Calculated properties

| compound | space group | functional | remark | formation energy [eV atom⁻¹] | measured |
|---|---|---|---|---|---|
| wurtzite GaN | P63mc | B3LYP | - | -0.49 | formation enthalpy -160 kJ/mol |
| Ca3Ge5 | P-62m | r2SCAN meta-GGA | - | -0.56 | - |
| Er₂SbSe | R3̄m | PET-OMat-S (machine-learned potential) | - | -1.39 | - |
| Pt₃LaGe | Cmcm | r2SCAN meta-GGA | - | -1.02 | - |
| Ca₃O₆As | Cmc2₁ | r2SCAN meta-GGA | - | -2.52 | - |
| Rb2K2AuBr2Cl | P2/m | vdW-DF3-opt2 | - | -1.58 | - |
| V₃CaO₆ | P4₂/nmc | r2SCAN+U | - | -2.69 | - |
| Tm2InTe | P4/mmm | r2SCAN+rVV10 | - | -0.83 | - |
| CaPuO4 | R-3m | r2SCAN+U | - | -2.95 | - |
| TlLi₂K₃F₉ | P3̄m1 | r2SCAN meta-GGA | - | -2.58 | - |
| CuLa₂Te | Cmcm | r2SCAN+rVV10 | - | -0.91 | - |
| Ca2SnVO6 | P21/c | r2SCAN+U | - | -2.74 | - |
| Be₂Co | Cmcm | r2SCAN meta-GGA | - | -0.22 | - |
| Sr₅Te₄S | I4/mmm | r2SCAN+rVV10 | - | -2.09 | - |
| InGeSiP | Cc | r2SCAN+rVV10 | - | -0.11 | - |
| YHfTiIr2 | I-4m2 | r2SCAN meta-GGA | - | -0.88 | - |
| PdCdNa₂Cl₆ | P1 | r2SCAN+rVV10 | - | -1.44 | - |
| IrRhSb₆ | C2/m | r2SCAN+rVV10 | - | -0.41 | - |
| RbSbF₄ | C2 | SevenNet-0 (machine-learned potential) | - | -2.54 | - |
| GaMg₂CuS₄ | I4̄ | r2SCAN meta-GGA | - | -1.16 | - |
| Rh₃BaGe₆ | Cmcm | r2SCAN meta-GGA | - | -0.47 | - |
| TaRb₂OF₅ | I4mm | r2SCAN meta-GGA | - | -3.30 | - |
| TlMgSb | Pnma | r2SCAN+rVV10 | - | -0.31 | - |
| SnLa₄Si | P1̄ | r2SCAN meta-GGA | - | -0.64 | - |
| Si₅C | P3m1 | DFT-LDA | - | 0.28 | - |
| AcZn2VN4 | I-42m | r2SCAN meta-GGA | - | -0.84 | - |
| HfGeS₄ | I4₁/a | vdW-DF-C09 | doubtful: it includes the strain energy of another functional's geometry | -1.00 | - |
| Pb₂Zn₂GeO₈ | C2/m | r2SCAN meta-GGA | - | -1.26 | - |
| IrBaO₃ | C2/c | r2SCAN meta-GGA | - | -1.79 | - |
| GaHfPd₂ | Pmmn | r2SCAN meta-GGA | - | -0.75 | - |
| SnAlRh₄Mg₂ | P4/mmm | r2SCAN meta-GGA | - | -0.79 | - |
| ZnRh₇ | Fm3̄m | MS-PBEl | - | -0.08 | - |